r2SCAN gives rhombohedral Rb2Mg3H8 (R-3m, no. 166) a volume of the unit cell (hexagonal axes) of 611.1 Å³, a number of atoms in the cell of 39 and a volume per atom of 15.67 Å³.
r2SCAN predicts that TiFe (P4mm) has a volume of the unit cell (Z = 5) of 132.3 Å³.
r2SCAN+D3(BJ) gives rhombohedral Sn2ZrSe6 (R-3, no. 148) a volume of the unit cell (hexagonal axes, Z = 3) of 715.0 Å³ and a volume per atom of 26.48 Å³.
HSE06 gives monoclinic Lu4ZrGe2O12 (C2/m, no. 12) a volume of the unit cell (38 atoms) of 446.9 Å³.
PET-MAD-S 1.6 (machine-learned potential) predicts that tetragonal Zr2RuHg (P4/mmm, no. 123) has a volume of the unit cell of 78.23 Å³, a number of atoms in the cell of 4 and a volume per atom of 19.56 Å³.
LDA predicts that alpha-chromium sesquioxide has a volume of the unit cell (hexagonal axes) of 267.1 Å³ and a number of formula units Z of 6.
r2SCAN+rVV10 gives monoclinic K7Al2Sb5 (P2_1/m, no. 11) a volume of the unit cell (28 atoms) of 934.6 Å³.
r2SCAN predicts that orthorhombic molybdenum hemicarbide (Pbcn, no. 60) has a volume of the unit cell (Z = 4) of 148.9 Å³.